Within r2SCAN+rVV10, La$_3$Sb (space group #221) is found to have a density of electronic states at ε$_F$ of 1.11 per eV per atom. Within r²SCAN, HfZr$_2$Pd (space group #123) is found to have a density of electronic states at ε$_F$ of 0.84 per eV per atom.